Computed values

According to self-consistent phonons (a learned potential corrected by r²SCAN+U, on DFT's structure as the potential relaxed it when warm), monoclinic WSi2O6 (C2/c, #15) has an anharmonicity σ, without zero-point motion, at 600 K by SCPH in a potential corrected to r2SCAN+U of 0.28, a static frequency of the softest mode that doubles the cell at 600 K by SCPH in a potential corrected to r2SCAN+U of 48 cm⁻¹, a static frequency of the lowest optical mode at Γ at 600 K by SCPH in a potential corrected to r2SCAN+U of 108 cm⁻¹, a static frequency of the lowest optical mode at Γ, if it's polar, at 600 K by SCPH in a potential corrected to r2SCAN+U of 108 cm⁻¹, a lowest static frequency in the superlattice at 600 K by SCPH in a potential corrected to r2SCAN+U of 48 cm⁻¹ and a vibrational entropy at 600 K by SCPH in a potential corrected to r2SCAN+U of 259.2 J/(mol K).